Computed values

r2SCAN+rVV10 with HSE06 band edges predicts that Fm-3m BaTe(100) on Fm-3m TbN(100) (remark: 4f levels left out) has a valence offset (film less substrate) of -0.672 eV and a conduction offset (film less substrate) of 0.643 eV.